compound, symmetry, method, n-type DOS effective mass [m_e], effective density of states at the conduction band edge at room temperature [cm^-3], spacing of the two lowest CBs [eV], hole effective mass [m_e], hole DOS mass mdh [m_e], effective valence band density of states (300 K) [cm^-3]
C28H24N2O2S, #5, r²SCAN+rVV10, 7.4, 5.1e+20, 0.00, 23, 13, 1.1e+21
SnK4Se4, #62, r²SCAN+rVV10, 0.39, 6e+18, 0.35, 3.2, 3.8, 1.9e+20